Simulation summary

Crystal & Symmetry & Theory & max. energy harvesting FoM [GPa] \\
\hline
AgGaO$_2$ & Pna2$_1$ & r2SCAN & 8.1 \\